SrLaAgS3 (C2/m) | DFT (r2SCAN) | mean bond length at the S site for 2-fold coordination: 2.772 angstrom